First-principles data

* FeAsO4 (ferric arsenate) in Imma: r2SCAN+U and HSE06 static dielectric constant 10.2